Simulation summary

V2Te3 (space group R-3c) by r2SCAN+rVV10 => unit-cell volume (hexagonal axes, 30 atoms) 743.1 Å³
F8Ni2Pt (space group C2/m, No. 12) by MACE-MPA-0 (machine-learned potential) (remark: not the ground state) => unit-cell volume (Z = 2) 271.8 Å³
In5Mg3Pd4 (space group P-43m, No. 215) by HISS => unit-cell volume 255.8 Å³, number of atoms in the cell 12
BiIn (space group P4/nmm, No. 129) by MACE-MPA-0 (machine-learned potential) => unit-cell volume 127.2 Å³, number of atoms in the cell 4
Zr5Se3S (space group Cm) by MACE-MPA-0 (machine-learned potential) => unit-cell volume 395.1 Å³, number of atoms in the cell 18
C4NbRu5 (space group P4/mmm, No. 123) by LAK => unit-cell volume (10 atoms) 114.4 Å³, volume per atom 11.44 Å³
NbO3Pb (space group Pm-3m, No. 221) by AM05 => unit-cell volume 66.21 Å³, number of formula units Z 1
LuVMo2 (space group P2/m) by PBEsol => unit-cell volume (4 atoms) 66.12 Å³, volume per atom 16.53 Å³
RbKGa2H2 (space group Cm) by PBEsol => unit-cell volume (12 atoms) 268.9 Å³, volume per atom 22.41 Å³
Au4Ta (space group I4/mmm, No. 139) by LDA => unit-cell volume (10 atoms) 165.8 Å³
AgInPdZn (space group F-43m, No. 216) by GAM => unit-cell volume (Z = 4) 285.5 Å³, volume per atom 17.84 Å³
GaLa2NiO6 (space group C2/m, No. 12) by r2SCAN+U => unit-cell volume (Z = 2) 233.4 Å³
KMo3Se3 (space group P63/m) by r2SCAN+rVV10 => unit-cell volume 316.4 Å³, number of formula units Z 2
Pb5Se3Te4Zn2 (space group Imm2, No. 44) by PET-MAD-S 1.6 (machine-learned potential) => unit-cell volume (Z = 2) 845.7 Å³
Ta4CoCu3Al4 (space group Amm2) by EAM (force field) => unit-cell volume (Z = 2) 363.3 Å³, volume per atom 15.14 Å³
Mo3W5 (space group P-4m2, No. 115) by r2SCAN+SOC => unit-cell volume (8 atoms) 128.4 Å³
CoPSe3 (space group R-3) by LDA => unit-cell volume (hexagonal axes) 563.3 Å³, number of formula units Z 6
YSc6N7 (space group C2/m) by TPSS => unit-cell volume 334.5 Å³, number of formula units Z 2
BiInSn (space group I4mm, No. 107) by r2SCAN+rVV10 => unit-cell volume 167.6 Å³, number of atoms in the cell 6, volume per atom 27.94 Å³
HfRuTi2 (space group P4/mmm, No. 123) by rev-vdW-DF2 => unit-cell volume (4 atoms) 67.23 Å³
K4WO4Te (space group Pm) by r2SCAN+rVV10 => unit-cell volume (10 atoms) 246.1 Å³
Hf6N15Sc8Zn (space group C2/m, No. 12) by r2SCAN => unit-cell volume 684.6 Å³, number of atoms in the cell 60
Mo3S3Se (space group R-3, No. 148) by r2SCAN+rVV10 => unit-cell volume (hexagonal axes) 803.5 Å³, number of atoms in the cell 42
BiCd2O6Sb (space group R-3, No. 148) by r2SCAN => unit-cell volume (hexagonal axes, Z = 3) 413.5 Å³
Pt2IrAg (space group Pmmm) by r2SCAN => unit-cell volume 61.57 Å³, number of atoms in the cell 4
Mg2AgGaSeS3 (space group Cm) by SevenNet-l3i5 (machine-learned potential) => unit-cell volume 375.4 Å³, number of formula units Z 2, volume per atom 23.46 Å³
CoNi3Si4 (space group Pm) by PET-OMAD-S (machine-learned potential) => unit-cell volume (8 atoms) 93.81 Å³
In4N3Sb (space group Pmm2, No. 25) by HSE12s => unit-cell volume (Z = 1) 150.1 Å³, volume per atom 18.76 Å³
Ge5Sn3 (space group R3m) by MACE-MPA-0 (machine-learned potential) => unit-cell volume (hexagonal axes, 24 atoms) 658.9 Å³
NbFeIr2 (space group P4/mmm) by r2SCAN => unit-cell volume (4 atoms) 57.80 Å³, volume per atom 14.45 Å³
Ca2H6Ir (space group Fm-3m, No. 225) by HSE06 => unit-cell volume 379.4 Å³, number of atoms in the cell 36, volume per atom 10.54 Å³
RbK2TmV2O8 (space group P-3m1) by r2SCAN => unit-cell volume 228.5 Å³, number of atoms in the cell 14, volume per atom 16.32 Å³